First-principles data

Compound  Space group  experimental value  Method  Result
Y₆AuIn₅  No. 65  -  DFT-r2SCAN  E above hull 43 meV/atom; cohesive energy per atom 3.99 eV per atom; N(E_F) 0.68 per eV per atom; unenhanced Sommerfeld coefficient γ 19.2 mJ/(mol K²); theoretical density 6.94 g cm⁻³; SOC-corrected formation energy -0.647 eV per atom
Bi-IV  Cmce  Bi (R-3m): cohesive energy 209.6 kJ/mol (sublimation enthalpy to atoms), Sommerfeld coefficient 0.008 mJ/(mol K²), density 9747 kg/m³ (293 K)  r2SCAN+rVV10  E above hull 123 meV/atom; cohesive energy per atom 2.42 eV per atom; N(E_F) 0.45 per eV per atom; unenhanced Sommerfeld coefficient γ 1.07 mJ/(mol K²); theoretical density 10.95 g cm⁻³; SOC-corrected formation energy 0.141 eV per atom
ZrPd₄Au₄  No. 139  -  DFT-r2SCAN  E above hull 20 meV/atom; cohesive energy per atom 4.39 eV per atom; N(E_F) 0.23 per eV per atom; unenhanced Sommerfeld coefficient γ 4.86 mJ/(mol K²); theoretical density 14.51 g cm⁻³; SOC-corrected formation energy -0.427 eV per atom
Hf₃Pd₂In₃  No. 189  -  DFT-r2SCAN  E above hull 15 meV/atom; cohesive energy per atom 4.82 eV per atom; N(E_F) 0.58 per eV per atom; unenhanced Sommerfeld coefficient γ 10.88 mJ/(mol K²); theoretical density 11.33 g cm⁻³; SOC-corrected formation energy -0.510 eV per atom
YHgIn₂  No. 123  -  DFT-r2SCAN  E above hull 0.0 meV/atom; cohesive energy per atom 2.84 eV per atom; N(E_F) 0.32 per eV per atom; unenhanced Sommerfeld coefficient γ 3.04 mJ/(mol K²); theoretical density 8.98 g cm⁻³; SOC-corrected formation energy -0.522 eV per atom
Sc₃Co₄Ga₂  No. 12  -  DFT-r2SCAN  E above hull 142 meV/atom; cohesive energy per atom 4.38 eV per atom; N(E_F) 0.63 per eV per atom; unenhanced Sommerfeld coefficient γ 13.41 mJ/(mol K²); theoretical density 5.87 g cm⁻³
Zr5NbMn6  Immm  -  DFT-r2SCAN  E above hull 108 meV/atom; cohesive energy per atom 4.54 eV per atom; N(E_F) 0.84 per eV per atom; unenhanced Sommerfeld coefficient γ 23.9 mJ/(mol K²); theoretical density 6.57 g cm⁻³
CaAu10In  Pmmm  -  DFT-r2SCAN  E above hull 54 meV/atom; cohesive energy per atom 3.45 eV per atom; N(E_F) 0.33 per eV per atom; unenhanced Sommerfeld coefficient γ 9.2 mJ/(mol K²); theoretical density 14.25 g cm⁻³; SOC-corrected formation energy -0.225 eV per atom
Ca₃Au₉Sb₂  No. 71  -  DFT-r2SCAN  E above hull 98 meV/atom; cohesive energy per atom 3.50 eV per atom; N(E_F) 0.30 per eV per atom; unenhanced Sommerfeld coefficient γ 9.9 mJ/(mol K²); theoretical density 11.51 g cm⁻³; SOC-corrected formation energy -0.491 eV per atom
Ti₂Ni₃Pt₄  No. 12  -  DFT-r2SCAN  E above hull 73 meV/atom; cohesive energy per atom 5.77 eV per atom; N(E_F) 0.75 per eV per atom; unenhanced Sommerfeld coefficient γ 15.84 mJ/(mol K²); theoretical density 14.22 g cm⁻³; SOC-corrected formation energy -0.649 eV per atom
Ba2Pd3Sn  R-3m  -  DFT-r2SCAN  E above hull 99 meV/atom; cohesive energy per atom 3.91 eV per atom; N(E_F) 0.72 per eV per atom; unenhanced Sommerfeld coefficient γ 10.26 mJ/(mol K²); theoretical density 8.27 g cm⁻³; SOC-corrected formation energy -0.637 eV per atom
La₄Mg₇Sn₆  No. 12  -  DFT-r2SCAN  E above hull 0.0 meV/atom; cohesive energy per atom 3.40 eV per atom; N(E_F) 0.39 per eV per atom; unenhanced Sommerfeld coefficient γ 15.8 mJ/(mol K²); theoretical density 5.09 g cm⁻³; SOC-corrected formation energy -0.625 eV per atom